Computed values

| crystal | symmetry | method | unit-cell volume (Z = 8) [Å³] | volume per atom [Å³] |
|---|---|---|---|---|
| Pd2Na | P63/mmc, hexagonal | PET-MAD-S 1.6 (machine-learned potential) | 426.0 | 17.75 |